Calculated properties

Sr-Mg-Pb compound Sr2Mg12Pb7 (P-3)
functional: ab initio molecular dynamics (r²SCAN, at a learned potential's melting point)
melting enthalpy ΔH_m from first-principles molecular dynamics: 363 kJ/mol
ΔV_fus/V_solid: 6.8 %
volume per atom of the crystalline phase at the predicted melting temperature (DFT-MD): 28.48 Å³/atom
DFT-MD liquid density ρ_L at the computed T_m: 4.98 g cm⁻³
electronic DOS at E_F of the melt from ab initio molecular dynamics at the calculated melting temperature: 0.43 per eV and atom